| compound | space group | method | result |
|---|---|---|---|
| PN2H | P2_12_12_1 | r2SCAN meta-GGA | energy above hull 0.0 meV/atom; cohesive energy 4.30 eV/atom; density 2.57 g/cm³ |
| RuP3 | P-1 | GW (G0W0 from r²SCAN) | calculated least direct gap 1.62 eV; quasiparticle weight at valence top 0.75; quasiparticle weight at conduction bottom 0.77; calculated band gap with spin-orbit coupling 1.45 eV; calculated least direct gap with spin-orbit coupling 1.61 eV |